Calculated properties

[r²SCAN+rVV10] Ba2Au (space group P-3m1, No. 164): energy above the convex hull = 19 meV atom⁻¹, cohesion energy = 3.26 eV/atom, density of states at the Fermi level = 0.83 per eV per atom, bare electronic specific heat coefficient γ = 5.88 mJ/(mol K²), volumetric mass density = 5.34 g/cc, formation energy with SOC = -0.504 eV/atom
[r2SCAN meta-GGA] Ni3Se8 (space group R-3, No. 148): energy above the convex hull = 31 meV atom⁻¹, cohesion energy = 3.34 eV/atom, density of states at the Fermi level = 0.38 per eV per atom, bare electronic specific heat coefficient γ = 9.9 mJ/(mol K²), volumetric mass density = 6.30 g/cc
[r²SCAN+rVV10] Pd2VSe3 (space group P2_1/m, No. 11): energy above the convex hull = 180 meV atom⁻¹, cohesion energy = 4.11 eV/atom, density of states at the Fermi level = 0.60 per eV per atom, bare electronic specific heat coefficient γ = 8.46 mJ/(mol K²), volumetric mass density = 7.07 g/cc
[PBEsol+DMFT] Y2NiGa (space group P4/mmm, No. 123): electronic specific-heat coefficient γ = 6.880 mJ/(mol K²)